crystalline MoScC2 on amorphous Al2O3 with 4.5 O/nm² between them by r²SCAN with HSE06 band edges (remark: a learned potential made the glass; doubtful) → p-SBH 4.302 eV
largely disordered Pb3Pd on amorphous ZrO2 with 7 O/nm² between them by r²SCAN with HSE06 band edges (remark: a learned potential made the glass; doubtful) → p-SBH 3.187 eV
a-Al0.5Pr0.5O1.29N0.14/4H-SiC by r²SCAN with hybrid band edges (remark: a learned potential made the glass; 4f levels left out) → valence band offset (semiconductor relative to the insulator) 1.218 eV
crystalline CuTc on amorphous HfO2 with 2 O/nm² between them by r²SCAN with HSE06 band edges (remark: a learned potential made the glass; doubtful) → p-SBH 3.288 eV
crystalline Ir3Ag–a-HfSiO4 interface, with 2 O/nm² at the interface by r²SCAN with HSE06 band edges (remark: a learned potential made the glass; doubtful) → p-SBH 3.161 eV
crystalline HfMo–a-HfSiO4 interface, with 7 O/nm² at the interface by r²SCAN with HSE06 band edges (remark: a learned potential made the glass; doubtful) → p-SBH 4.622 eV
largely disordered Ba3Ir on amorphous ZrO2 with 2 O/nm² between them by r²SCAN with HSE06 band edges (remark: a learned potential made the glass; doubtful) → p-SBH 4.411 eV
ZrSi on amorphous HfO2 by r²SCAN with HSE06 band edges (remark: a learned potential made the glass; doubtful) → p-SBH 4.19 eV
largely disordered PdY–a-ZrO2 interface by r²SCAN with HSE06 band edges (remark: a learned potential made the glass; doubtful) → p-SBH 4.327 eV
HfTa–a-ZrO2 interface by r²SCAN with HSE06 band edges (remark: a learned potential made the glass; doubtful) → p-SBH 4.217 eV
crystalline Ir3Pt on amorphous HfSiO4 by r²SCAN with HSE06 band edges (remark: a learned potential made the glass; doubtful) → p-SBH 3.377 eV
Zr3Pb–a-ZrO2 interface by r²SCAN with HSE06 band edges (remark: a learned potential made the glass; doubtful) → p-SBH 4.201 eV
thallium/Cd2SeTe(001) interface by r²SCAN with HSE06 band edges (remark: this method failed a lab check: a barrier's change between two contacts on one III–V crystal; this method failed a lab check: a barrier's change between two nitrides or other such compounds on Si or Ge) → p-SBH 1.01 eV
a-Ge0.9Ga0.1O1.95/4H-SiC by r²SCAN with hybrid band edges (remark: a learned potential made the glass) → valence band offset (semiconductor relative to the insulator) 3.612 eV
Ru3Ti–a-Al2O3 interface by r²SCAN with HSE06 band edges (remark: a learned potential made the glass; doubtful) → p-SBH 4.13 eV
crystalline technetium–a-ZrO2 interface, with 2 O/nm² at the interface by r²SCAN with HSE06 band edges (remark: a learned potential made the glass; doubtful) → p-SBH 3.646 eV